First-principles data

Tl3W2Cl9 (space group P63/mmc) by r2SCAN+U+rVV10 => magnetic moment per atom 0.00 μB/atom
UICl2 (space group Cmcm) by r2SCAN+rVV10 => magnetic moment per atom 0.75 μB/atom
Nd2Zn5Ge4 (space group No. 38) by r2SCAN meta-GGA (remark: 4f moments left out) => magnetic moment per atom 0.00 μB/atom
Th3SiBi2 (space group Fddd) by r2SCAN meta-GGA => magnetic moment per atom 0.00 μB/atom
ScHfZn2 (space group P4/mmm) by r2SCAN meta-GGA => magnetic moment per atom 0.00 μB/atom
Os3Ga2Sb5 (space group No. 217) by r2SCAN+rVV10 => magnetic moment per atom 0.00 μB/atom
K3PuP2S8 (space group P21/c) by r2SCAN+rVV10 => magnetic moment per atom 0.00 μB/atom
La2Pd4GaGe3 (space group No. 115) by r2SCAN meta-GGA => magnetic moment per atom 0.00 μB/atom
Ta4Ir5Al (space group No. 10) by r2SCAN meta-GGA => magnetic moment per atom 0.00 μB/atom
LiSc2I6 (space group No. 2) by r2SCAN+rVV10 => magnetic moment per atom 0.00 μB/atom
CoBPO4(OH)2 (space group P3121) by r2SCAN+U => magnetic moment per atom 0.27 μB/atom
HfFeSb (space group No. 186) by HSE06 hybrid DFT => magnetic moment per atom 0.60 μB/atom
LiMg7Fe8Ge8 (space group No. 99) by r2SCAN meta-GGA => magnetic moment per atom 0.83 μB/atom
Bi7ZnGe8Te20 (space group No. 156) by r2SCAN+D4 => magnetic moment per atom 0.00 μB/atom
ordered Rb0.5Na0.5PuBr4 (space group No. 10) by r2SCAN+rVV10 => magnetic moment per atom 0.00 μB/atom
FeMnPtPd2Ni3 (space group Pm) by rMS-RPBEl => magnetic moment per atom 1.26 μB/atom